First-principles data

Calculations on tetragonal intermetallic Eu2Zn7Al in P-4m2 with HSE06 hybrid DFT yield an atomic volume of 20.5 Å³ per atom.

Calculations on kyanite (Al2SiO5) in P-1 with r2SCAN shifted to the HSE06 gap yield a refractive index for 589 nm light polarised perpendicular to (010) of 1.68, a n(589 nm) at 26° from c of 1.68 and a refractive index at 589 nm in a direction 25° from the a axis of 1.69.